Calculated properties

1. Tl2MgSr (Fm-3m): HSE unit cell volume 455.5 Å³, number of formula units Z 4
2. Hg3CdSe2Te2 (Cmm2): GAM unit cell volume 573.5 Å³, number of formula units Z 2
3. Ba5O4(O2) (Cm): GGA-PBEsol unit cell volume (Z = 2) 431.9 Å³
4. Ta2CuO6 (Cmmm): PET-OMat-S (machine-learned potential) unit cell volume (36 atoms) 426.4 Å³
5. C14H8Se2 (P21/c): r²SCAN+D4 unit cell volume 556.0 Å³, number of atoms in the cell 48
6. GaBNP (P-6m2): PBEsol+D3(BJ) unit cell volume 57.21 Å³, number of atoms in the cell 4
7. FeCo3 (Pm-3m): PET-OMat-S (machine-learned potential) unit cell volume (4 atoms) 44.25 Å³
8. MgCaCl4 (P2/m): r²SCAN+rVV10 unit cell volume (6 atoms) 149.1 Å³
9. griceite (LiF): r²SCAN0 unit cell volume 62.08 Å³, number of formula units Z 4
10. Ti2HfLuN4 (P2/m): PET-OMat-S (machine-learned potential) unit cell volume (8 atoms) 87.96 Å³
11. TlMn2AsTe (P4/mmm): r²SCAN+rVV10 unit cell volume (Z = 2) 253.5 Å³, volume per atom 25.35 Å³
12. NbSiCl8 (P-1): r²SCAN+rVV10 unit cell volume 526.6 Å³, number of atoms in the cell 20, volume per atom 26.33 Å³
13. Zn3MgS4 (Pm-3m): LDA unit cell volume 127.7 Å³, number of formula units Z 1
14. SnYCa2O (P4/mmm): r²SCAN unit cell volume (Z = 1) 109.4 Å³
15. LiK2CsGe2Si2 (Pnma): r²SCAN unit cell volume 991.0 Å³, number of formula units Z 4
16. BaSrZr2O6 (Pmm2): rigid-ion Morse (force field) (remark: doubtful) unit cell volume 145.8 Å³, number of atoms in the cell 10, volume per atom 14.58 Å³
17. FeTbSi (Pnma): r²SCAN unit cell volume 216.4 Å³, number of formula units Z 4
18. rock-salt HfN (Fm-3m): PET-OMat-S (machine-learned potential) unit cell volume (Z = 4) 93.20 Å³, volume per atom 11.65 Å³
19. Fe3Hf (R-3m): GGA-PBEsol unit cell volume (hexagonal axes, 36 atoms) 476.4 Å³
20. Mo2Ru3RhSi2 (I4mm): GGA-PBEsol unit cell volume 212.6 Å³, number of formula units Z 2
21. LiNbF6 (R-3): GGA-PBEsol unit cell volume (hexagonal axes) 357.7 Å³, number of formula units Z 3
22. GaAlSc2O6 (R3): GGA-PBEsol unit cell volume (hexagonal axes) 306.1 Å³, number of formula units Z 3
23. AgF2 (P21/c): PBE+D3(BJ) unit cell volume 92.05 Å³, number of atoms in the cell 6
24. Tl2TeO2F4 (C2/m): HSE06+D3 unit cell volume 343.3 Å³, number of formula units Z 2, volume per atom 19.07 Å³
25. SnCo2Zr2Te (Pmc21): r²SCAN+rVV10 unit cell volume 214.0 Å³, number of formula units Z 2, volume per atom 17.83 Å³
26. HfZr2N3 (Immm): SevenNet-0 (machine-learned potential) unit cell volume (12 atoms) 145.2 Å³, volume per atom 12.10 Å³
27. Sm2NdK3Te6 (C2/m): r²SCAN+rVV10 unit cell volume (24 atoms) 871.4 Å³
28. Sr3Mn2FeO9 (P-3m1): r²SCAN+U unit cell volume (Z = 1) 171.6 Å³
29. AlZn5Mg2OF15 (Pmm2): r²SCAN unit cell volume (Z = 1) 266.2 Å³
30. MgCuCsSe2 (I-4m2): HSE unit cell volume (10 atoms) 268.4 Å³
31. PdPt2 (Fmmm): r²SCAN unit cell volume 181.6 Å³, number of formula units Z 4, volume per atom 15.13 Å³
32. GaAgAu4 (Cmmm): GGA-PBEsol unit cell volume (Z = 2) 201.1 Å³